Computed values

r²SCAN run on tetragonal CdCu2Sc3 [No. 123] finished: average net Bader charge per Sc atom = 1.47 e, average net Bader charge per Cu atom = -1.59 e, average net Bader charge per Cd atom = -1.24 e
revTPSS run on hexagonal AuCaSb [No. 186], +2.4% uniaxial deformation along [1-100] finished: DOS within ~0.2 eV of EF = 0.078 states/eV per atom